First-principles data

According to r2SCAN+rVV10, Ba2 Mg2 P3 (space group C2/m, monoclinic) (T = 600 K) has a frequency below which heat is carried (50%) of 42 cm-1 and a frequency below which heat is carried (90%) of 164 cm-1.